First-principles data

Task: estimate the r2SCAN+U shifted to the HSE06 gap result for LiCd2CrF8 (Cmmm, no. 65).
Answer: refractive index extrapolated to infinite wavelength 1.52, electronic part of the relative permittivity (ε_el) 2.30, real part of the complex refractive index at 589 nm 1.53, long-wavelength Δn 0.031, optical birefringence at 589 nm 0.032 and Abbe value 67

Task: estimate the r²SCAN result for La4Zr3O12 (P-1).
Answer: C24 3.4 GPa, C25 1.2 GPa, C26 -9.8 GPa, C34 6.1 GPa, C35 19.3 GPa and C36 -10.2 GPa

Task: estimate the r2SCAN + SOC result for LuRh3C (Pm-3m, no. 221) (remark: The undoped crystal's own electrons and holes change the coefficient by 10 μV/K or more up to 10²⁰ per cm³ at 300 K, up to 10²¹ at 600 K and up to 10²¹ at 900 K, and the second set's often at heavier doping and lower temperature too. Those values, of which some even have their sign reversed, hang on the overlap, and on giving electrons and holes the same relaxation time. r2SCAN can close a real gap. HSE06 gives these bands no gap).
Answer: Seebeck coefficient S of the undoped material at room temperature -11 uV/K, Seebeck coefficient S of the undoped material at 600 K 1 uV/K and Seebeck coefficient S of the undoped material at 900 K 14 uV/K

Task: estimate the r2SCAN+rVV10 result for BaPtAuSb2 (P21/m).
Answer: wavelength of the dip in reflectivity 580 nm and minimum reflectance of the dip 41 %

Task: estimate the r2SCAN+rVV10 result for C30H16Cl2CuN4O4 (P-1, no. 2).
Answer: magnitude of C_Q(Cl) 28.7 MHz and highest pure quadrupole resonance frequency of chlorine 14.4 MHz

Task: estimate the GGA-PBEsol result for a CrCo2(001) slab (Cmcm, no. 63) (9.8 Å film) (remark: doubtful).
Answer: calculated bandgap 0.00 eV

Task: estimate the r²SCAN result for Sc8CoNi2 (C2/m, no. 12).
Answer: average volume per atom 19.4 Å^3/atom

Task: estimate the r2SCAN+DMFT at 600 K with a fixed double counting, paramagnetic, from the conductivity under 0.5 eV result for Mn2Ge (Fmmm) (double counting: fixed, bands: r2scan, kelvin: 600, wavelength: 5000).
Answer: ħω_p (DMFT, σ(ω) integrated from 0 to 0.5 eV) 3.72 eV